Calculated properties

Y3Pt2AuIn3 (No. 189) by r2SCAN → computed energy band gap 0.00 eV